crystal, space group, theory, result
BaRh2Si2 (barium rhodium silicide), Fddd, DFT (r2SCAN), EFG tensor eigenvalue Vzz for Ba 10.0 ×10²¹ V/m²; η of the EFG at Ba 0.60; Ba quadrupolar coupling magnitude 57.1 MHz; frequency of the uppermost Ba NQR line 30.2 MHz; EFG tensor eigenvalue Vzz for Rh -3.55 ×10²¹ V/m²; η of the EFG at Rh 0.63
Fe2GaO2(BO3), Pbam, r2SCAN+U, EFG tensor eigenvalue Vzz for Ga -3.69 ×10²¹ V/m²; η of the EFG at Ga 0.88; Ga quadrupolar coupling magnitude 15.3 MHz; frequency of the uppermost Ga NQR line 8.56 MHz; EFG tensor eigenvalue Vzz for B 2.62 ×10²¹ V/m²; η of the EFG at B 0.04
arsenic triacetate (C6H9AsO6), R3c, r2SCAN+rVV10, EFG tensor eigenvalue Vzz for As -25.7 ×10²¹ V/m²; η of the EFG at As 0.00; As quadrupolar coupling magnitude 193 MHz; frequency of the uppermost As NQR line 96.7 MHz
SrMgPdGe2, I-4m2, DFT (r2SCAN), EFG tensor eigenvalue Vzz for Sr 1.61 ×10²¹ V/m²; η of the EFG at Sr 0.00; Sr quadrupolar coupling magnitude 11.9 MHz; frequency of the uppermost Sr NQR line 1.98 MHz; EFG tensor eigenvalue Vzz for Mg -0.26 ×10²¹ V/m²; η of the EFG at Mg 0.00
intermetallic Rh2AgZn3, P4/mmm, DFT (r2SCAN), EFG tensor eigenvalue Vzz for Rh 0.88 ×10²¹ V/m²; η of the EFG at Rh 0.00; EFG tensor eigenvalue Vzz for Ag -7.28 ×10²¹ V/m²; η of the EFG at Ag 0.00
C19H17NS, P-1, r2SCAN+rVV10, EFG tensor eigenvalue Vzz for N -9.65 ×10²¹ V/m²; η of the EFG at N 0.48; N quadrupolar coupling magnitude 4.77 MHz; frequency of the uppermost N NQR line 4.15 MHz; EFG tensor eigenvalue Vzz for S -31.7 ×10²¹ V/m²; η of the EFG at S 0.55
In6MoO12, R-3, DFT (r2SCAN), EFG tensor eigenvalue Vzz for In -14.4 ×10²¹ V/m²; η of the EFG at In 0.62; In quadrupolar coupling magnitude 268 MHz; frequency of the uppermost In NQR line 43.3 MHz; EFG tensor eigenvalue Vzz for Mo 3.24 ×10²¹ V/m²; η of the EFG at Mo 0.00
intermetallic Ba2SrMg2, Cmmm, DFT (r2SCAN), EFG tensor eigenvalue Vzz for Ba 1.00 ×10²¹ V/m²; η of the EFG at Ba 0.33; Ba quadrupolar coupling magnitude 5.70 MHz; frequency of the uppermost Ba NQR line 2.90 MHz; EFG tensor eigenvalue Vzz for Sr 1.46 ×10²¹ V/m²; η of the EFG at Sr 0.42
SrCa3V4O12, Pm, r2SCAN+U, EFG tensor eigenvalue Vzz for Sr -3.09 ×10²¹ V/m²; η of the EFG at Sr 0.59; Sr quadrupolar coupling magnitude 22.8 MHz; frequency of the uppermost Sr NQR line 3.69 MHz
Sc3Ru3BP2, P-62m, DFT (r2SCAN), EFG tensor eigenvalue Vzz for P -3.79 ×10²¹ V/m²; η of the EFG at P 0.00
W2Cr, Cmcm, DFT (r2SCAN), EFG tensor eigenvalue Vzz for Cr -0.61 ×10²¹ V/m²; η of the EFG at Cr 0.66; Cr quadrupolar coupling magnitude 2.22 MHz; frequency of the uppermost Cr NQR line 1.19 MHz
Pd9Sn2Sb (palladium tin antimonide), P4/mmm, DFT (r2SCAN), EFG tensor eigenvalue Vzz for Sb 1.96 ×10²¹ V/m²; η of the EFG at Sb 0.00; Sb quadrupolar coupling magnitude 25.8 MHz; frequency of the uppermost Sb NQR line 7.74 MHz
Fr2BeSe2 (francium beryllium selenide), C2/m, r2SCAN+rVV10, EFG tensor eigenvalue Vzz for Be 0.88 ×10²¹ V/m²; η of the EFG at Be 0.37; Be quadrupolar coupling magnitude 1.12 MHz; frequency of the uppermost Be NQR line 0.573 MHz
intermetallic Sc4TaIr5, P4/mmm, DFT (r2SCAN), EFG tensor eigenvalue Vzz for Ta 3.09 ×10²¹ V/m²; η of the EFG at Ta 0.00; Ta quadrupolar coupling magnitude 237 MHz; frequency of the uppermost Ta NQR line 50.8 MHz
intermetallic Sc3Rh2In4, P-6, DFT (r2SCAN), EFG tensor eigenvalue Vzz for Sc 1.40 ×10²¹ V/m²; η of the EFG at Sc 0.18; Sc quadrupolar coupling magnitude 7.47 MHz; frequency of the uppermost Sc NQR line 1.59 MHz
Sr2NpO2N2, I4/mmm, DFT (r2SCAN), EFG tensor eigenvalue Vzz for Sr -8.55 ×10²¹ V/m²; η of the EFG at Sr 0.00; Sr quadrupolar coupling magnitude 63.1 MHz; frequency of the uppermost Sr NQR line 10.5 MHz; EFG tensor eigenvalue Vzz for O -1.27 ×10²¹ V/m²; η of the EFG at O 0.00
La3ZnGaSe7 (lanthanum zinc gallium selenide), P63, r2SCAN+rVV10, EFG tensor eigenvalue Vzz for La 7.34 ×10²¹ V/m²; η of the EFG at La 0.85; La quadrupolar coupling magnitude 36.5 MHz; frequency of the uppermost La NQR line 7.22 MHz; EFG tensor eigenvalue Vzz for Zn 14.8 ×10²¹ V/m²; η of the EFG at Zn 0.00
MoPt2Cu, Pmmm, DFT (r2SCAN), EFG tensor eigenvalue Vzz for Mo -2.05 ×10²¹ V/m²; Mo quadrupolar coupling magnitude 1.09 MHz; frequency of the uppermost Mo NQR line 0.327 MHz; EFG tensor eigenvalue Vzz for Cu -1.33 ×10²¹ V/m²; η of the EFG at Cu 0.87
C32H24N2O8Rh2, C2/m, r2SCAN+rVV10, EFG tensor eigenvalue Vzz for N -7.52 ×10²¹ V/m²; η of the EFG at N 0.37; N quadrupolar coupling magnitude 3.71 MHz; frequency of the uppermost N NQR line 3.13 MHz; EFG tensor eigenvalue Vzz for Rh -15.6 ×10²¹ V/m²; η of the EFG at Rh 0.25
CaNi4As3, P4/mmm, DFT (r2SCAN), EFG tensor eigenvalue Vzz for Ca -0.49 ×10²¹ V/m²; η of the EFG at Ca 0.00; Ca quadrupolar coupling magnitude 0.484 MHz; frequency of the uppermost Ca NQR line 0.104 MHz; EFG tensor eigenvalue Vzz for Ni -2.18 ×10²¹ V/m²; η of the EFG at Ni 0.39
Mo9NiSi6 (molybdenum nickel silicide), I-42m, DFT (r2SCAN), EFG tensor eigenvalue Vzz for Ni -3.98 ×10²¹ V/m²; η of the EFG at Ni 0.00; Ni quadrupolar coupling magnitude 15.6 MHz; frequency of the uppermost Ni NQR line 7.79 MHz
Y2Sc3Se6 (yttrium scandium selenide), C2/m, DFT (r2SCAN), EFG tensor eigenvalue Vzz for Y 0.42 ×10²¹ V/m²; η of the EFG at Y 0.07
Pt5InSb, P4/mmm, DFT (r2SCAN), EFG tensor eigenvalue Vzz for In -1.12 ×10²¹ V/m²; η of the EFG at In 0.00; In quadrupolar coupling magnitude 21.0 MHz; frequency of the uppermost In NQR line 3.50 MHz; EFG tensor eigenvalue Vzz for Sb -1.72 ×10²¹ V/m²; η of the EFG at Sb 0.00
intermetallic CaMg2, I4/mmm, DFT (r2SCAN), EFG tensor eigenvalue Vzz for Ca -0.51 ×10²¹ V/m²; η of the EFG at Ca 0.07; Ca quadrupolar coupling magnitude 0.504 MHz; frequency of the uppermost Ca NQR line 0.108 MHz; EFG tensor eigenvalue Vzz for Mg -0.06 ×10²¹ V/m²; η of the EFG at Mg 0.03